{"compound": "orthorhombic Mg₂Cd₂SeTe₃", "space_group": "Amm2", "method": "PET-MAD-S 1.6 (machine-learned potential)", "conventional cell volume (16 atoms) [Å³]": 521.8}
{"compound": "Mg2CdZnSe4", "space_group": "Amm2", "method": "r²SCAN", "conventional cell volume (16 atoms) [Å³]": 415.9}
{"compound": "trigonal Eu₂H₃Cl", "space_group": "P3̄m1", "method": "HISS", "conventional cell volume [Å³]": 97.56, "number of atoms in the cell": 6}
{"compound": "monoclinic La₃LuO₆", "space_group": "Cm", "method": "GGA-PBE", "conventional cell volume (Z = 2) [Å³]": 316.1}
{"compound": "orthorhombic Zn₂GeS₂", "space_group": "Imm2", "method": "r²SCAN", "conventional cell volume [Å³]": 1217, "number of atoms in the cell": 60}
{"compound": "cubic Hf₃VRu₈Ge₄", "space_group": "Pm3̄m", "method": "GGA-PBEsol", "conventional cell volume (Z = 1) [Å³]": 230.6}
{"compound": "Mg4Pt2PdIn", "space_group": "R-3m", "method": "r²SCAN", "conventional cell volume (hexagonal axes) [Å³]": 403.2, "number of formula units Z": 3, "volume per atom [Å³]": 16.80}
{"compound": "rhombohedral CuInSn₂O₆", "space_group": "R3", "method": "vdW-DF-cx", "conventional cell volume (hexagonal axes, Z = 3) [Å³]": 379.8}
{"compound": "Ni2AgIn4", "space_group": "R-3m", "method": "GGA-PBEsol", "conventional cell volume (hexagonal axes, Z = 3) [Å³]": 408.7}
{"compound": "monoclinic B₅C₂", "space_group": "C2", "method": "r²SCAN", "conventional cell volume [Å³]": 191.8, "number of formula units Z": 4}
{"compound": "monoclinic Mn₄HTe₂Br₃", "space_group": "P2₁", "method": "r²SCAN+rVV10", "conventional cell volume [Å³]": 522.4, "number of atoms in the cell": 20}
{"compound": "tetragonal Rb₂MgGeO₄", "space_group": "I4̄", "method": "optPBE-vdW", "conventional cell volume [Å³]": 275.0, "number of formula units Z": 2}
{"compound": "tetragonal LiSrCa₂", "space_group": "P4mm", "method": "r²SCAN", "conventional cell volume (Z = 1) [Å³]": 163.6}
{"compound": "orthorhombic Y₂AuCu", "space_group": "Pmc2₁", "method": "HSE", "conventional cell volume (8 atoms) [Å³]": 185.0}
{"compound": "HgZn5SeTe5", "space_group": "P3m1", "method": "PET-MAD-S 1.6 (machine-learned potential)", "conventional cell volume (Z = 1) [Å³]": 343.6}
{"compound": "monoclinic Cs₁₀Nb₂Pb₅Sn₄S₈", "space_group": "Cm", "method": "r²SCAN+rVV10", "conventional cell volume (58 atoms) [Å³]": 2466, "volume per atom [Å³]": 42.52}